Calculated properties

[r²SCAN] intermetallic Zr₂PdAl₃ (space group R3̄m): lattice constant a = 5.342 Å, lattice constant c = 12.63 Å